Q: What does r2SCAN+rVV10 give for Tl$_{2}$ScInSe$_{4}$ (P2/m)?
A: The weight loss as selenium in the first decomposition step is 17.9 %.

Q: What does r2SCAN+rVV10 give for ordered Ba$_{0.5}$Ca$_{0.5}$Se (R-3m)?
A: The weight loss as selenium in the first decomposition step is 23.5 %.